Computed values

| crystal | symmetry | theory | result |
|---|---|---|---|
| tetragonal Fe2Ni3 | P4/mmm, no. 123 | r²SCAN | cell volume V (Z = 4) 220.6 Å³; volume per atom 11.03 Å³ |
| cubic Ba4Te3O | Pm-3m, no. 221 | OFR2 | cell volume V (8 atoms) 305.7 Å³ |
| rhombohedral Y3LuO6 | R3, no. 146 | MACE-MPA-0 (machine-learned potential) | cell volume V (hexagonal axes) 437.6 Å³; number of formula units Z 3 |
| hexagonal YHSe | P-6m2, no. 187 | r²SCAN+rVV10 | cell volume V (Z = 1) 49.47 Å³ |
| CaOsF6 | R-3m | PBEsol | cell volume V (hexagonal axes) 299.3 Å³; number of atoms in the cell 24 |
| trigonal CdZn3S3Se | P3m1, no. 156 | r²SCAN | cell volume V 173.9 Å³; number of formula units Z 1; volume per atom 21.74 Å³ |
| orthorhombic Ti3Pd4Sn | Pmma, no. 51 | r²SCAN | cell volume V 257.0 Å³; number of formula units Z 2 |
| hexagonal TaCoRu | P63/mmc, no. 194 | HISS | cell volume V 79.73 Å³; number of formula units Z 2 |
| tetragonal BaCdSb2 | I4/mmm, no. 139 | RPBE | cell volume V 548.5 Å³; number of formula units Z 4 |
| orthorhombic Tl2GaCrF6 | Pmmn, no. 59 | r²SCAN+U | cell volume V (Z = 2) 342.6 Å³ |
| orthorhombic Cs2HfO3 | Cmcm, no. 63 | HSE06 | cell volume V 547.4 Å³; number of formula units Z 4 |
| tetragonal Ba2WTeO8 | I-4, no. 82 | SevenNet-0 (machine-learned potential) | cell volume V (24 atoms) 425.8 Å³; volume per atom 17.74 Å³ |
| rhombohedral Si2ON2 | R-3m, no. 166 | rev-vdW-DF2 | cell volume V (hexagonal axes) 157.7 Å³; number of formula units Z 3 |
| monoclinic Ba3Mg2As4 | C2/m, no. 12 | PET-MAD-S 1.6 (machine-learned potential) | cell volume V (18 atoms) 535.7 Å³ |
| tetragonal KSr2NSe | P4/mmm, no. 123 | LDA | cell volume V (5 atoms) 125.6 Å³ |
| tetragonal Ba2IrAgN | P4/mmm, no. 123 | r²SCAN | cell volume V 127.1 Å³; number of formula units Z 1; volume per atom 25.41 Å³ |
| tetragonal InTe | - | SevenNet-0 (machine-learned potential) | cell volume V 543.3 Å³; number of atoms in the cell 16 |
| rutile ZnF2 | - | r²SCAN+D4 | cell volume V (Z = 2) 68.70 Å³ |
| VZnCd2In3 | C2/m | r²SCAN | cell volume V 294.4 Å³; number of atoms in the cell 14; volume per atom 21.03 Å³ |
| rhombohedral NiPdO2 | R-3m, no. 166 | r²SCAN | cell volume V (hexagonal axes) 127.9 Å³; number of formula units Z 3 |
| cubic Bi2O3 | I-43d, no. 220 | r²SCAN | cell volume V 875.2 Å³; number of formula units Z 8; volume per atom 21.88 Å³ |
| tetragonal LiMg2InTe4 | I-42m, no. 121 | r²SCAN+rVV10 | cell volume V 529.4 Å³; number of atoms in the cell 16 |
| trigonal WMoTe3S | P3m1, no. 156 | rVV10 | cell volume V 145.9 Å³; number of formula units Z 1 |
| CoCrNiO4 | Imma | PBE+U | cell volume V (Z = 4) 284.8 Å³; volume per atom 10.17 Å³ |
| Mg5Rh6Te | Cmmm | r²SCAN | cell volume V (Z = 2) 359.5 Å³ |
| bcc In | - | PBEsol | cell volume V 51.52 Å³; number of atoms in the cell 2 |
| tetragonal Hg3In2As4Se12 | P-42c, no. 112 | r²SCAN+rVV10 | cell volume V (Z = 2) 1299 Å³ |
| monoclinic NbS3 | P21/m, no. 11 | r²SCAN+rVV10 | cell volume V 149.0 Å³; number of atoms in the cell 8 |
| tetragonal AlBAs2 | P-4m2, no. 115 | r²SCAN | cell volume V (4 atoms) 72.55 Å³ |
| hexagonal NaCaSb | P-62m, no. 189 | r²SCAN | cell volume V 260.1 Å³; number of atoms in the cell 9 |
| monoclinic Y4GaScN6 | C2/m, no. 12 | PET-MAD-S 1.6 (machine-learned potential) | cell volume V 322.5 Å³; number of formula units Z 2; volume per atom 13.44 Å³ |
| monoclinic RuAsTe | P21/c, no. 14 | BEEF-vdW | cell volume V (12 atoms) 246.7 Å³ |